DFT results

* cubic LaAlO3 (Pm-3m): a photodiode's simulation (drift-diffusion, with HSE06's gap and AMSET on r²SCAN's bands) bandwidth-efficiency product 0.00 GHz, quantum efficiency at 266 nm 0.00 %
* LiBC (P6_3/mmc): a photodiode's simulation (drift-diffusion, with HSE06's gap and carriers and r²SCAN+rVV10's spectrum) bandwidth-efficiency product 0.00 GHz, quantum efficiency at 850 nm 0.00 %